Calculated properties

## Rh₂Pt₃ [I4/mmm, #139]
r2SCAN meta-GGA results
permittivity at 633 nm (ε1): -27
permittivity at 633 nm (ε2): 25

## NbPd₉Sn₂ [P4/mmm, #123]
r2SCAN meta-GGA results
permittivity at 633 nm (ε1): -1.3
permittivity at 633 nm (ε2): 35

## La6Si2AsTe3 [C2/m]
r2SCAN+rVV10 results
permittivity at 633 nm (ε1): 6.9
permittivity at 633 nm (ε2): 5.9

## NdAuSb [P6₃/mmc, #194]
r2SCAN meta-GGA results
permittivity at 633 nm (ε1): 9.2
permittivity at 633 nm (ε2): 22

## Y2HfCo [Pnma]
r2SCAN meta-GGA results
permittivity at 633 nm (ε1): -0.17
permittivity at 633 nm (ε2): 20

## CaRhPd₂B [P4/mmm, #123]
r2SCAN meta-GGA results
permittivity at 633 nm (ε1): -0.68
permittivity at 633 nm (ε2): 30

## Y₄MgTe₅ [I4/m, #87]
r2SCAN+rVV10 results
permittivity at 633 nm (ε1): -0.98
permittivity at 633 nm (ε2): 3.2

## La4AgZn3 [P4/mmm]
r2SCAN meta-GGA results
permittivity at 633 nm (ε1): -5.3
permittivity at 633 nm (ε2): 19